DFT results

Within DFT-HSE06, Ba2LuGaO5 (space group Cmcm) is found to have a unit-cell volume of 585.7 Å³, a number of atoms in the cell of 36 and a volume per atom of 16.27 Å³.

monoclinic Gd2SiO5 (space group P2_1/c) was studied in DFT-r2SCAN, where its unit cell volume equals 414.4 Å³ and its number of formula units Z equals 4.

Within r2SCAN+rVV10, O1-NiO2 is found to have a cell volume V (3 atoms) of 28.86 Å³.

Cu2GaAlO4 (space group P2/m) was studied in DFT-PBE, where its conventional cell volume equals 87.38 Å³, its number of atoms in the cell equals 8 and its volume per atom equals 10.92 Å³.